At the Stillinger-Weber (force field) level, wurtzite mercury sulfide shows a unit cell volume of 100.5 Å³ and a number of formula units Z of 2. According to r2SCAN+rVV10, tetragonal InBa₂O₃F [P4/nmm] has a unit cell volume of 239.7 Å³, a number of formula units Z of 2 and a volume per atom of 17.12 Å³. According to DFT-r2SCAN, orthorhombic CoMgSi [Imma] has a unit cell volume of 159.4 Å³ and a number of atoms in the cell of 12. According to MACE-MPA-0 (machine-learned potential), LiAlPI [R3m] has a unit cell volume (hexagonal axes, Z = 3) of 317.5 Å³ and a volume per atom of 26.46 Å³. According to WC, fergusonite LaNbO4 [C2/c] has a unit cell volume (24 atoms) of 327.6 Å³. At the r2SCAN+rVV10 level, hexagonal Sn₆PdCs₂ [P-62m] shows a unit cell volume of 325.1 Å³ and a number of atoms in the cell of 9. According to DFT-r2SCAN, rhombohedral Co₄Fe₅Ge [R-3m] has a unit cell volume (hexagonal axes) of 343.5 Å³ and a number of formula units Z of 3. At the DFT (LDA) level, SbSeBr [P63mc] shows a unit cell volume (6 atoms) of 167.1 Å³. At the r2SCAN+rVV10 level, orthorhombic NbSc₂B₄ [Imm2] shows a unit cell volume (14 atoms) of 157.2 Å³ and a volume per atom of 11.23 Å³. According to r2SCAN+D3(BJ), monoclinic VMo₂Se₅Te [Cm] has a unit cell volume (18 atoms) of 383.2 Å³. At the HISS level, hexagonal Zn₄YAg [P6/mmm] shows a unit cell volume (Z = 1) of 107.7 Å³ and a volume per atom of 17.95 Å³. According to DFT-r2SCAN, cubic manganese diantimonide [Pa-3] has a unit cell volume (Z = 4) of 290.7 Å³.